trigonal ZrSn3Se8 in P-3m1 | DFT-LDA | conventional cell volume (Z = 1): 294.1 Å³
GaAl6PAs6 in Cm | PET-MAD-S 1.6 (machine-learned potential) | conventional cell volume: 631.5 Å³ | number of formula units Z: 2 | volume per atom: 22.55 Å³
cubic NaAg2AlF6 in Fm-3m | MS-B86bl | conventional cell volume (Z = 4): 532.4 Å³
tetragonal CoVSi2 in P4/mmm | PET-OMat-S (machine-learned potential) | conventional cell volume: 47.30 Å³ | number of atoms in the cell: 4
tetragonal Hg3SSe2 in I-4m2 | HSE06 hybrid DFT | conventional cell volume: 339.3 Å³ | number of atoms in the cell: 12
RbErZnSe3 in Cmcm | r²SCAN+rVV10 | conventional cell volume (24 atoms): 663.1 Å³
GeSiCSn in Pmm2 | PET-OMat-S (machine-learned potential) | conventional cell volume: 75.25 Å³ | number of atoms in the cell: 4
trigonal HfSTe in P3m1 | rVV10 | conventional cell volume: 322.0 Å³ | number of formula units Z: 4